| Compound | Space group | Theory | Result |
|---|---|---|---|
| triclinic Sc2Cl2IBr3 | No. 1 | PET-MAD-S 1.6+D3(BJ) (machine-learned potential) | unit-cell volume 250.3 Å³; number of atoms in the cell 8; volume per atom 31.29 Å³ |
| rhombohedral titanium trifluoride | - | SCAN | unit-cell volume (hexagonal axes, 24 atoms) 357.1 Å³ |
| TaNbInC | P-3m1 | DFT (r2SCAN) | unit-cell volume (Z = 2) 125.3 Å³ |
| trigonal AlB2As3 | No. 156 | DFT-LDA | unit-cell volume 96.63 Å³; number of atoms in the cell 6 |
| monoclinic ordered ZnS0.6Se0.4 | No. 8 | DFT (r2SCAN) | unit-cell volume 415.3 Å³; number of atoms in the cell 20 |
| monoclinic CuZnO2 | No. 5 | r2SCAN+U | unit-cell volume (16 atoms) 157.3 Å³ |
| monoclinic SnWO5 | No. 6 | DFT (PBEsol) | unit-cell volume (7 atoms) 95.53 Å³ |
| orthorhombic GeSi2O6 | No. 21 | DFT (r2SCAN) | unit-cell volume (18 atoms) 260.7 Å³; volume per atom 14.48 Å³ |
| calcite-type iron borate | - | r2SCAN+U | unit-cell volume (hexagonal axes, 30 atoms) 270.3 Å³; volume per atom 9.010 Å³ |
| Ni4ZnO8 | R-3m | DFT (r2SCAN) | unit-cell volume (hexagonal axes) 409.2 Å³; number of formula units Z 3; volume per atom 10.49 Å³ |
| HfZrNb2 | Cmm2 | hybrid DFT (HSE06) | unit-cell volume (8 atoms) 162.7 Å³ |
| cubic terbium monotelluride | No. 225 | r2SCAN+rVV10 | unit-cell volume (8 atoms) 232.2 Å³; volume per atom 29.03 Å³ |
| ErYO2(SeO4) | P-1 | r2SCAN+rVV10 | unit-cell volume (36 atoms) 479.2 Å³; volume per atom 13.31 Å³ |
| ZnBi2Se4 | R-3m | PET-OMAD-S+D3(BJ) (machine-learned potential) | unit-cell volume (hexagonal axes) 498.9 Å³; number of formula units Z 3; volume per atom 23.76 Å³ |
| cubic Ba3SrMg | No. 221 | DFT (r2SCAN) | unit-cell volume (Z = 3) 804.6 Å³ |
| orthorhombic YSc2Si2 | No. 26 | DFT (r2SCAN) | unit-cell volume (Z = 2) 208.7 Å³ |
| trigonal HfTeSe | No. 156 | r2SCAN+rVV10 | unit-cell volume (3 atoms) 84.18 Å³ |
| wurtzite GaN | P63mc | DFT (r2SCAN) | unit-cell volume 45.72 Å³; number of formula units Z 2; volume per atom 11.43 Å³ |
| LiAlSiS4 | I-4 | hybrid DFT (HSE06) | unit-cell volume (14 atoms) 298.1 Å³ |
| Ga11S16 | P-4m2 | DFT (r2SCAN) | unit-cell volume (27 atoms) 520.0 Å³; volume per atom 19.26 Å³ |
| hexagonal Zr2CN | No. 187 | PET-MAD-S 1.6 (machine-learned potential) | unit-cell volume 100.7 Å³; number of atoms in the cell 8 |
| AgLa2 | P4/mmm | AM05 | unit-cell volume 175.1 Å³; number of atoms in the cell 6 |
| cubic LiTlGeF6 | No. 216 | PET-MAD-S 1.6 (machine-learned potential) | unit-cell volume (36 atoms) 512.1 Å³ |
| α-Bi2SeO5 | Aem2 | rVV10 | unit-cell volume 1051 Å³; number of atoms in the cell 64 |
| cubic RuPt3 | No. 221 | PET-OMat-S (machine-learned potential) | unit-cell volume 60.64 Å³; number of atoms in the cell 4 |
| cubic RuPtGaAl | No. 216 | MACE-MPA-0 (machine-learned potential) | unit-cell volume 223.6 Å³; number of atoms in the cell 16; volume per atom 13.98 Å³ |
| LuZr2N3 | P-3m1 | PET-OMat-S (machine-learned potential) | unit-cell volume 74.89 Å³; number of formula units Z 1 |
| orthorhombic ZnGaNOF6 | No. 62 | r2SCAN+rVV10 | unit-cell volume (Z = 4) 495.2 Å³ |
| hexagonal Sr2In | No. 189 | DFT (r2SCAN) | unit-cell volume 366.3 Å³; number of formula units Z 3 |
| monoclinic MgSnO2 | No. 6 | r2SCAN+D3(BJ) | unit-cell volume 188.0 Å³; number of formula units Z 3 |
| orthorhombic Cd3Br2 | No. 70 | r2SCAN+D4 | unit-cell volume 1270 Å³; number of formula units Z 8 |
| YbC2 | I4/mmm | r2SCAN+rVV10 | unit-cell volume 82.26 Å³; number of atoms in the cell 6 |